FeNi3Se4(221) surface (P-43m) by r²SCAN -> surface energy γ 0.58 J m⁻²
Heusler Pd2TiSn (Fm-3m), (100) surface, ending in half a plane of Pd over TiSn by r²SCAN -> surface energy γ 1.64 J m⁻²
GaSbO4(100) surface (P-421m) by r²SCAN+rVV10 -> surface energy γ 1.58 J m⁻²
Sn6FeLa17O36(001) surface (P1) by r²SCAN -> surface energy γ 0.57 J m⁻²
TiHf3Ba4O12(100) surface (Im-3m) by r²SCAN+rVV10 -> surface energy γ 1.40 J m⁻²
VSn2Pb4SbO13(100) surface (P21) by r²SCAN (remark: perhaps lowered by a distortion) -> surface energy γ 0.91 J m⁻²
TiAs(10-10) surface (P63/mmc) by r²SCAN -> surface energy γ 1.16 J m⁻²
AgNaSe2(31-3) surface (C2/m) by r²SCAN+rVV10 -> surface energy γ 0.36 J m⁻²
PaNi3 (P63/mmc), (10-11) surface, no spin by r²SCAN -> surface energy γ 1.75 J m⁻²
Zr3Si(210) surface (P42/n) by r²SCAN -> surface energy γ 1.96 J m⁻²
Al4GaN5(01-12) surface (R3m) by r²SCAN+rVV10 (remark: may be polar) -> surface energy γ 3.28 J m⁻²
PtLaO3(010) surface (Pbcm), terminated by LaO2 over Pt by r²SCAN -> surface energy γ 0.91 J m⁻²